Simulation summary

Ir₂Ba₅ [C2/c, no. 15] / r2SCAN / shear modulus: 8.7 GPa / Young modulus: 22.8 GPa / Poisson ratio: 0.32 / theoretical density: 6.67 g/cm^3 / incompressibility K: 20.6 GPa / universal anisotropy factor A_U: 1.2
AgInS2 [R-3m] / r2SCAN / shear modulus: 21 GPa / Young modulus: 57 GPa
PtCaSiO₅ [P2₁2₁2₁, no. 19] / r2SCAN / shear modulus: 48 GPa / Young modulus: 128 GPa
Mn₂Na₄O₅ [Fddd, no. 70] / r²SCAN+U / shear modulus: 57.4 GPa / Young modulus: 141 GPa / Poisson ratio: 0.23 / theoretical density: 3.56 g/cm^3 / incompressibility K: 85.2 GPa / universal anisotropy factor A_U: 0.51
Fe₂₂Zn₇O₄₀ [Cm, no. 8] / r²SCAN+U / shear modulus: 71 GPa / Young modulus: 189 GPa
Ga₅Sr₅Si [P6̄m2, no. 187] / r2SCAN / shear modulus: 23.3 GPa / Young modulus: 58.8 GPa / Poisson ratio: 0.26 / theoretical density: 4.63 g/cm^3 / incompressibility K: 41.0 GPa / universal anisotropy factor A_U: 0.09
Ba2CaLaTe4 [P2/m] / r²SCAN+rVV10 / shear modulus: 22.8 GPa / Young modulus: 57.7 GPa / Poisson ratio: 0.27 / theoretical density: 5.35 g/cm^3 / incompressibility K: 41.0 GPa / universal anisotropy factor A_U: 1.9
ZnMo2O7 [P21] / r2SCAN / shear modulus: 9.3 GPa / Young modulus: 19.4 GPa / Poisson ratio: 0.04 / theoretical density: 4.09 g/cm^3 / incompressibility K: 5.5 GPa / universal anisotropy factor A_U: 2.2
Tl₅Sr₃ [Cmcm, no. 63] / r2SCAN / shear modulus: 9.3 GPa / Young modulus: 25.3 GPa / Poisson ratio: 0.36 / theoretical density: 8.25 g/cm^3 / incompressibility K: 30.3 GPa / universal anisotropy factor A_U: 4.5
NiAs-type PtSb / r2SCAN / shear modulus: 33 GPa / Young modulus: 92 GPa
IrCa₃ [Cmcm, no. 63] / r²SCAN+rVV10 / shear modulus: 17.6 GPa / Young modulus: 44.5 GPa / Poisson ratio: 0.26 / theoretical density: 4.51 g/cm^3 / incompressibility K: 26.8 GPa / universal anisotropy factor A_U: 2.2
CuMo2O7 [C2] / r2SCAN / shear modulus: 38 GPa / Young modulus: 98 GPa
AuSn4P2 [C2/m] / r²SCAN+rVV10 / shear modulus: 23.3 GPa / Young modulus: 62.0 GPa / Poisson ratio: 0.33 / theoretical density: 7.12 g/cm^3 / incompressibility K: 57.5 GPa / universal anisotropy factor A_U: 1.2
cesium hexachlorocerate(IV) [P3̄m1, no. 164] / r²SCAN+rVV10 / shear modulus: 9.3 GPa / Young modulus: 23.9 GPa / Poisson ratio: 0.28 / theoretical density: 3.60 g/cm^3 / incompressibility K: 17.8 GPa / universal anisotropy factor A_U: 0.07
OsThSi₃ [I4mm, no. 107] / r2SCAN / shear modulus: 74.7 GPa / Young modulus: 191 GPa / Poisson ratio: 0.28 / theoretical density: 9.39 g/cm^3 / incompressibility K: 141 GPa / universal anisotropy factor A_U: 0.09
Fe₃NS₂ [C2, no. 5] / r2SCAN / shear modulus: 30 GPa / Young modulus: 80 GPa
Au₉PtY₄Ca [I4mm, no. 107] / r2SCAN / shear modulus: 34 GPa / Young modulus: 91 GPa
NiMg₆O₈ [Fm3̄m, no. 225] / r2SCAN / shear modulus: 116 GPa / Young modulus: 279 GPa
In₂Ba [Imma, no. 74] / r2SCAN / shear modulus: 25 GPa / Young modulus: 60 GPa
ordered CaRh₂In₀.₅Ga₁.₅ [P4̄m2, no. 115] / r2SCAN / shear modulus: 27.1 GPa / Young modulus: 75.1 GPa / Poisson ratio: 0.39 / theoretical density: 7.19 g/cm^3 / incompressibility K: 109 GPa / universal anisotropy factor A_U: 0.35
HgP₂ [P6₃/mmc, no. 194] / r²SCAN+rVV10 / shear modulus: 18.8 GPa / Young modulus: 47.4 GPa / Poisson ratio: 0.26 / theoretical density: 6.46 g/cm^3 / incompressibility K: 26.8 GPa / universal anisotropy factor A_U: 8.1
Zr₆FeBr₁₄ [Cmce, no. 64] / r²SCAN+rVV10 / shear modulus: 15.5 GPa / Young modulus: 38.4 GPa / Poisson ratio: 0.23 / theoretical density: 4.64 g/cm^3 / incompressibility K: 23.8 GPa / universal anisotropy factor A_U: 0.51
Y2MnCoSi2 [P-4m2] / r2SCAN / shear modulus: 64.9 GPa / Young modulus: 156 GPa / Poisson ratio: 0.21 / theoretical density: 5.24 g/cm^3 / incompressibility K: 88.8 GPa / universal anisotropy factor A_U: 0.51
InTi₃N [Cmmm, no. 65] / r2SCAN / shear modulus: 67.3 GPa / Young modulus: 173 GPa / Poisson ratio: 0.29 / theoretical density: 5.93 g/cm^3 / incompressibility K: 136 GPa; vs expt.: InTi3N (cubic, Pm-3m): density 6.15 g/cm³ (X-ray density)